When Hf2B3C (space group Imm2) is calculated with PET-OMAD-S (machine-learned potential), the unit cell volume (Z = 2) is 113.1 Å³ and the volume per atom is 9.425 Å³.
We ran SevenNet-0 (machine-learned potential) on Cd3Sb2P4 (space group P-43m) and found that its volume of the unit cell is 242.7 Å³ and its number of atoms in the cell is 9.
When BaPtSn3 (space group I4mm) is calculated with SevenNet-0 (machine-learned potential), the conventional cell volume is 278.3 Å³, the number of atoms in the cell is 10 and the volume per atom is 27.83 Å³.
When BaK2S2 (space group P-3m1) is calculated with DFT-r2SCAN, the unit cell volume is 163.7 Å³, the number of atoms in the cell is 5 and the volume per atom is 32.75 Å³.
We ran PET-OMat-S (machine-learned potential) on PbHg2STe2 (space group Imm2) and found that its cell volume V (Z = 2) is 440.8 Å³.
When MnPtO4 (space group P21/c) is calculated with r²SCAN+U, the conventional cell volume is 119.9 Å³ and the number of atoms in the cell is 12.
When fluorite HfO2 is calculated with DFT-PBEsol, the volume of the conventional unit cell (12 atoms) is 128.3 Å³ and the volume per atom is 10.69 Å³.
When Rh2TiSn (space group I4/mmm) is calculated with revPBE, the unit cell volume is 128.7 Å³, the number of atoms in the cell is 8 and the volume per atom is 16.09 Å³.
When Li4ZnAs2 (space group R-3m) is calculated with DFT-PBEsol, the cell volume (hexagonal axes) is 407.9 Å³, the number of atoms in the cell is 21 and the volume per atom is 19.42 Å³.
When cryolite-type Na3YF6 (space group P21/c) is calculated with r²SCAN+rVV10, the conventional cell volume (20 atoms) is 275.0 Å³ and the volume per atom is 13.75 Å³.
When SiGe2N4 (space group P2_1/m) is calculated with PET-OMat-S+D3(BJ) (machine-learned potential), the unit cell volume is 164.8 Å³ and the number of formula units Z is 2.
We ran MACE-MPA-0 (machine-learned potential) on BaSrTi2Se6 (space group P4/mmm) and found that its cell volume (10 atoms) is 255.2 Å³.
We ran DFT-r2SCAN on SrSn4As5 (space group I4/m) and found that its cell volume (Z = 2) is 499.6 Å³ and its volume per atom is 24.98 Å³.
We ran SevenNet-0 (machine-learned potential) on Ta2Nb4AsP5 (space group Cm) and found that its unit cell volume is 394.6 Å³, its number of atoms in the cell is 24 and its volume per atom is 16.44 Å³.
We ran DFT-r2SCAN on LiCuF4 (space group P2_1/c) and found that its unit cell volume (Z = 2) is 131.8 Å³.
We ran PET-MAD-S 1.6 (machine-learned potential) on NbVO5 (space group P4/nmm) and found that its conventional cell volume is 189.3 Å³, its number of formula units Z is 2 and its volume per atom is 13.52 Å³.
When NaBe4O4 (space group P-6m2) is calculated with r²SCAN+rVV10, the unit cell volume is 161.9 Å³ and the number of formula units Z is 1.
We ran r²SCAN+D3(BJ) on In2Se5 (space group C2/m) and found that its volume of the unit cell is 382.8 Å³ and its number of formula units Z is 2.
When TaNbMo (space group P3m1) is calculated with optB88-vdW, the unit cell volume (3 atoms) is 51.98 Å³.
We ran DFT-r2SCAN on V4InC3 (space group P63/mmc) and found that its unit cell volume is 175.8 Å³ and its number of atoms in the cell is 16.
We ran DFT-PBEsol on Cs2LiBiBr6 (space group P4/mmm) and found that its volume of the unit cell (10 atoms) is 358.3 Å³ and its volume per atom is 35.83 Å³.
When Si4GeC3 (space group P-43m) is calculated with DFT-PBE, the volume of the unit cell (8 atoms) is 103.6 Å³.
We ran PET-MAD-S 1.6 (machine-learned potential) on TaRuN2 (space group P-6) and found that its unit cell volume (Z = 3) is 132.0 Å³.
We ran r²SCAN+rVV10 on Ba2ThS4 (space group Pbam) and found that its unit cell volume (14 atoms) is 425.0 Å³ and its volume per atom is 30.36 Å³.
When Cs3NiO2(O2) (space group P-1) is calculated with r²SCAN+U, the conventional cell volume is 361.1 Å³ and the number of atoms in the cell is 16.
We ran SevenNet-0 (machine-learned potential) on CsK3Ag2Bi2 (space group Pm) and found that its volume of the conventional unit cell (8 atoms) is 313.1 Å³.
We ran r²SCAN+rVV10 on RuPt (space group P4/mmm) and found that its unit cell volume (2 atoms) is 28.61 Å³ and its volume per atom is 14.30 Å³.
We ran DFT-r2SCAN on CdZnSe2 (space group Pmc2_1) and found that its unit cell volume (8 atoms) is 205.4 Å³.
When Mn6Ga3C2N (space group C2/m) is calculated with DFT-r2SCAN, the volume of the unit cell (24 atoms) is 280.1 Å³.
We ran vdW-DF-cx on matlockite-type BiOBr and found that its conventional cell volume is 124.6 Å³ and its number of atoms in the cell is 6.
When TiCo6Ge3Si3 (space group P-6m2) is calculated with DFT-PBEsol, the cell volume is 154.8 Å³ and the number of atoms in the cell is 13.
When SiGeCOS (space group Cc) is calculated with MACE-MPA-0 (machine-learned potential), the cell volume (Z = 4) is 342.9 Å³.